DFT results

* Li2Th(CN2)3 in P6_3/mcm: r2SCAN frequency of the highest optical mode at q = 0 neglecting LO–TO splitting 2236 cm^-1, Raman shift of the strongest line from 120 to 400 cm⁻¹ 340 cm^-1, differential Raman cross-section per unit volume of the most intense peak between 120 and 400 cm⁻¹ 388.3 10⁻⁹ per cm and steradian, total Raman efficiency S_tot in the 120–400 cm⁻¹ window without LO lines 636.7 10⁻⁹ per cm and steradian, integrated intensity of the strongest Raman peak between 120 and 400 cm⁻¹ relative to the whole spectrum 23 %